Simulation summary

compound	space group	case	theory	remark	result
BiMg2VO6 (100) surface	Pnma	terminated by O over O and V	DFT (r2SCAN)	-	filled surface-state position with respect to the VB maximum 0.63 eV; mean in-plane tensile surface stress -0.7 N/m
Y3MgRhIr2In2	Amm2	-	DFT (r2SCAN)	-	DOS at E_F with SOC 0.61 per eV per atom
CaAg6Ga2	P4/mmm	-	DFT (r2SCAN)	metallic, and in good metals electrons carry most of the heat	Pugh's ductility index (B/G) 3.17; longitudinal wave velocity 3.77 km/s; transverse speed of sound 1.78 km/s; mean acoustic wave velocity 2.00 km/s; characteristic Debye temperature Θ 223 K; lower limit of lattice thermal conductivity 0.57 W/(m·K)
Cs2Ga3(As3O10)(AsO4)2	C2/c	-	DFT (r2SCAN)	-	effective mass of holes in the c direction 7.5 m_e; b-axis hole effective mass 19 m_e
Ba3Lu2O5Te	P4/mmm	-	DFT (r2SCAN)	-	theoretical direct gap E_g^dir 2.52 eV; theoretical band-gap energy (incl. SOC) 2.27 eV
perovskite YGaO3	Pnma	(100) surface, ending in 2 O over Y	DFT (r2SCAN)	-	filled surface-state position with respect to the VB maximum 0.56 eV; empty surface state depth below E_C 0.83 eV; mean in-plane tensile surface stress 1.1 N/m
α-VIr	Cmmm	-1.5% uniaxial strain along [100]	hybrid DFT (HSE06)	-	lowest optical phonon frequency at Γ (imaginary shown as negative) 129.5 cm^-1
CsNbS3	Amm2	-	DFT-PBEsol	doubtful	lattice parameter b 7.683 angstrom; cell length c 8.361 angstrom
TlMnF4	C2/c	-	r2SCAN+U	the magnetic order is undecided	magnetic moment per atom 0.67 Bohr magnetons per atom
CsSc3Te4	P-3m1	-	DFT (r2SCAN)	-	surface energy for the energetically favored orientation and termination 0.33 J m-2; WF of the most easily formed facet in its most stable termination 1.77 eV
Li3Pu2HfSe6	C2/m	-	hybrid DFT (HSE06)	-	theoretical bandgap 0.00 eV
WFeB	Pnma	-	DFT (r2SCAN)	-	modulus of elasticity in shear 177 GPa; E-modulus 440 GPa; lateral contraction ratio ν 0.24; D_calc 13.3 g/cc; bulk modulus of elasticity 284 GPa; universal elastic anisotropy (A_U) 0.43